According to r2SCAN with HSE06 band edges, a native tin interstitial in HfO$_{4}$Sn in Cmmm, No. 65 (remark: further charges may be stable) has a zero phonon line (hole capture at charge +2) of 2.48 eV, a relaxation energy (hole capture at charge +2) of 0.96 eV, a mean phonon energy (hole capture at charge +2) of 62 meV, a lower bound on the Huang Rhys factor (hole capture at charge +2) of 15.3, a classical barrier to nonradiative capture (hole capture at charge +2) of 0.60 eV and an emission peak if radiative (hole capture at charge +2) of 1.52 eV.
At the DFT-LDA level, chlorine at the sulfur position (site 2 of 3) in Cd$_{4}$S$_{3}$Te in R3m, No. 160 (substituted fraction x = 1/12) (remark: doubtful: it includes the strain energy of another functional's geometry) shows a substitution energy of 0.40 eV.
According to r2SCAN+rVV10, Fm-3m MgS(100) on Ia-3 Lu2O3(100) has a work of separation of 0.988 J/m², a shortest distance across of 1.86 Å and an interface dipole of -0.755 eV.
At the r2SCAN+U level, CoMg$_{6}$O$_{8}$ in Fm$\bar{3}$m, No. 225 shows a volume of 9.7 Å³ per atom.
At the PET-MAD-S 1.6 (machine-learned potential) level, CdSiN2 in I-42d shows a volume of 11.8 Å³ per atom.
According to HSE, the CuO$_{6}$PtSr$_{3}$(001) surface in C2/c, No. 15 (top layer O, then SrCu, from the bulk band edges) has a surface ionization energy of 4.81 eV.
At the evGW0@r2SCAN level, CdO$_{4}$Rh$_{2}$ in Fd$\bar{3}$m, No. 227 shows a computed widest gap near the Fermi level of 1.800 eV and a computed gap between filled and empty levels of 1.800 eV.
At the r2SCAN+rVV10 level, amorphous zirconium titanium oxide (Ti/(Zr+Ti) = 0.4) (remark: a learned potential made the glass; this method failed its lab check; its conductivities tend to be low) shows a Allen-Feldman thermal conductivity at 300 K of 1.06 W/(m K) and a thermal diffusivity at 300 K of 0.414 mm²/s.
At the HSE level, InMgMoO$_{4}$ in Imma, No. 74 shows a computed least direct gap of 2.22 eV.
At the r²SCAN level, Ga$_{3}$PdSc$_{4}$ in P4/mmm, No. 123 (remark: metallic, and in good metals electrons carry most of the heat) shows a bulk over shear modulus of 2.24, a longitudinal sound speed of 5.13 km/s, a transverse sound speed of 2.71 km/s, a mean sound speed of 3.03 km/s, a Debye temperature of 342 K and a minimum lattice thermal conductivity of 0.84 W/(m K).
According to r2SCAN+D3(BJ), As$_{7}$BiS$_{12}$ in Pm, No. 6 has a mean electron effective mass of 0.37 electron masses.
According to HSE, Ba$_{2}$Fe$_{2}$NP$_{2}$ in C2/m, No. 12 has a computed least direct gap of 1.29 eV.
According to r2SCAN+rVV10, the KBr(110)/HfGeTe$_{4}$(010) interface has a work of separation of 0.159 J/m², a shortest distance across of 3.29 Å and an interface dipole of -0.419 eV.
According to r2SCAN+rVV10, CdZnTe2 in Cm has a bulk modulus of 46 GPa.
At the r²SCAN level, the Hf$_{3}$N$_{4}$Zr$_{2}$(001) surface in C2/m, No. 12 shows a work function of 3.24 eV.
According to r²SCAN, the N$_{2}$TiV(110) surface in P4/mmm, No. 123 (top layer N2TiV, then N2TiV) has a work function of 3.00 eV.